Q: What does r2SCAN+rVV10 give for 3R-tantalum(IV) sulfide?
A: The cell volume (hexagonal axes) is 176.3 Å³ and the number of atoms in the cell is 9.

Task: estimate the r²SCAN result for K3CuAg2C6 (C2/m).
Answer: volume of the unit cell 561.1 Å³, number of formula units Z 2 and volume per atom 23.38 Å³